According to r2SCAN+D3(BJ)-ATM, GeH3F2NOS (P-1, triclinic) (external pressure of 0.5 GPa) (remark: doubtful) has a reciprocal of the direction-averaged inverse hole effective mass of 4.382 mₑ.